InSe$_{3}$Si [C2/m] by r2SCAN+rVV10 with HSE06 band edges -> n-type pinning energy below the conduction band minimum 0.87 eV